DFT results

formula; space group; functional; result
YPdIn5; P4/mmm, No. 123; r²SCAN; "mean Bader charge (Y) 1.48 e; mean Bader charge (Pd) -0.87 e; mean Bader charge (In) -0.12 e"
TiMo5; Cmmm, No. 65; r²SCAN; "mean Bader charge (Ti) 1.17 e; mean Bader charge (Mo) -0.23 e"